## Y2CuO4 in Cmce, #64
r²SCAN results
percent a-axis strain at 1% volumetric strain: 0.46
percent change in lattice parameter b per 1% change in volume: 0.27
per cent change in c-axis length for a unit-cell volume change of 1 per cent: 0.27

## YZn5 in P6/mmm, #191
r²SCAN results
percent a-axis strain at 1% volumetric strain: 0.36
per cent change in c-axis length for a unit-cell volume change of 1 per cent: 0.29

## AgMg2InSe4 in I-42m, #121
r²SCAN+rVV10 results
percent a-axis strain at 1% volumetric strain: 0.29
per cent change in c-axis length for a unit-cell volume change of 1 per cent: 0.41

## rubidium metaarsenite (RbAsO2) in Pbcm, #57
r²SCAN results
percent a-axis strain at 1% volumetric strain: 0.60
percent change in lattice parameter b per 1% change in volume: 0.27
per cent change in c-axis length for a unit-cell volume change of 1 per cent: 0.13